Formula	Symmetry	Method	Result
Sc3InAl2	P4/mmm, tetragonal	DFT-r2SCAN	principal component of the electric field gradient at the indium site -12.5 ×10²¹ V/m²; asymmetry parameter of the electric field gradient at In 0.00; In quadrupolar coupling constant CQ (absolute value) 233 MHz; highest pure quadrupole resonance frequency of indium 38.9 MHz; principal component of the electric field gradient at the aluminum site -2.42 ×10²¹ V/m²; asymmetry parameter of the electric field gradient at Al 0.00
CaLaPd5P2	P4/mmm, tetragonal	DFT-r2SCAN	principal component of the electric field gradient at the calcium site 0.68 ×10²¹ V/m²; asymmetry parameter of the electric field gradient at Ca 0.00; Ca quadrupolar coupling constant CQ (absolute value) 0.668 MHz; highest pure quadrupole resonance frequency of calcium 0.143 MHz; principal component of the electric field gradient at the lanthanum site -5.59 ×10²¹ V/m²; asymmetry parameter of the electric field gradient at La 0.00
CsNa2Cu3P2	R-3m, rhombohedral	DFT-r2SCAN	principal component of the electric field gradient at the cesium site -5.30 ×10²¹ V/m²; asymmetry parameter of the electric field gradient at Cs 0.00; Cs quadrupolar coupling constant CQ (absolute value) 0.439 MHz; highest pure quadrupole resonance frequency of cesium 0.094 MHz; principal component of the electric field gradient at the sodium site 1.64 ×10²¹ V/m²; asymmetry parameter of the electric field gradient at Na 0.00
AgCd2AlS4	I-42m, tetragonal	DFT-r2SCAN	principal component of the electric field gradient at the silver site 6.38 ×10²¹ V/m²; asymmetry parameter of the electric field gradient at Ag 0.00; principal component of the electric field gradient at the cadmium site -0.27 ×10²¹ V/m²; asymmetry parameter of the electric field gradient at Cd 0.00; principal component of the electric field gradient at the aluminum site 0.047 ×10²¹ V/m²; asymmetry parameter of the electric field gradient at Al 0.00
MgFe2Pd8	C2/m	DFT-r2SCAN	principal component of the electric field gradient at the magnesium site -0.49 ×10²¹ V/m²; asymmetry parameter of the electric field gradient at Mg 0.25; Mg quadrupolar coupling constant CQ (absolute value) 2.34 MHz; highest pure quadrupole resonance frequency of magnesium 0.695 MHz; principal component of the electric field gradient at the iron site -1.65 ×10²¹ V/m²; asymmetry parameter of the electric field gradient at Fe 0.91
Sc3PdZn2	P-3m1, trigonal	DFT-r2SCAN	principal component of the electric field gradient at the palladium site -0.09 ×10²¹ V/m²; asymmetry parameter of the electric field gradient at Pd 0.00; Pd quadrupolar coupling constant CQ (absolute value) 1.48 MHz; highest pure quadrupole resonance frequency of palladium 0.443 MHz; principal component of the electric field gradient at the zinc site -0.09 ×10²¹ V/m²; asymmetry parameter of the electric field gradient at Zn 0.00
Y4Si2O7S3	I41/amd, tetragonal	DFT-r2SCAN	principal component of the electric field gradient at the silicon site 2.69 ×10²¹ V/m²; asymmetry parameter of the electric field gradient at Si 1
LaMgSn2	I-42m	DFT-r2SCAN	principal component of the electric field gradient at the magnesium site 0.88 ×10²¹ V/m²; asymmetry parameter of the electric field gradient at Mg 0.23; Mg quadrupolar coupling constant CQ (absolute value) 4.22 MHz; highest pure quadrupole resonance frequency of magnesium 1.25 MHz